In₃PdBa₂ (space group Cm) was studied in anisotropic Eliashberg theory in r2SCAN, where its anisotropic Eliashberg Tc (r2SCAN, with any spin-orbit correction) equals 0.0 K.